| formula | space group | theory | result |
|---|---|---|---|
| Ti6Ni3AgAl2 | I4mm | MACE-MPA-0 (machine-learned potential) | cell volume V (Z = 2) 359.8 Å³ |
| zinc-blende indium(III) arsenide | - | r2SCAN meta-GGA | unit-cell volume 228.0 Å³; number of formula units Z 4 |
| tetragonal Fe$_{29}$InO$_{40}$ | I$\bar{4}$ | r2SCAN+U | unit cell volume (Z = 2) 1522 Å³; volume per atom 10.87 Å³ |
| Ti2MoCo | P4/mmm | EAM (force field) | cell volume V 62.26 Å³; number of atoms in the cell 4; volume per atom 15.57 Å³ |
| beta-zinc oxalate | - | HSE06 hybrid DFT | cell volume (Z = 2) 152.3 Å³ |
| cubic Ca$_3$IrO$_6$ | Fm$\bar{3}$m | SCAN | unit cell volume 533.7 Å³; number of formula units Z 4 |
| M'-LuTaO4 | P2/c | GGA-PBEsol | unit-cell volume (12 atoms) 141.6 Å³; volume per atom 11.80 Å³ |
| Bi2O2S | P4/nmm | optB86b-vdW | volume of the conventional unit cell (10 atoms) 189.8 Å³ |
| cubic LiCu$_2$Zn | Fm$\bar{3}$m | DFT-LDA | conventional cell volume 184.4 Å³; number of atoms in the cell 16 |
| monoclinic PbPdSe$_2$O$_6$ | C2/c | SevenNet-l3i5 (machine-learned potential) | volume of the unit cell (40 atoms) 668.8 Å³ |
| hexagonal FeGa$_2$Al | P6$_3$/mmc | r2SCAN meta-GGA | volume of the unit cell (8 atoms) 114.6 Å³; volume per atom 14.32 Å³ |
| monoclinic Rb$_2$Cu$_2$HfTe$_4$ | C2/m | PET-OMat-S (machine-learned potential) | cell volume V (Z = 2) 544.5 Å³ |